Crystal	Space group	Method	Remark	Energy of mixing from BiGaO3 and SbGaO3 in the Cm structure [meV/atom]
BiSbGa<sub>2</sub>O<sub>6</sub>	Cm, no. 8	PBEsol	doubtful: the cell and its end members may not have kept one structure	4.849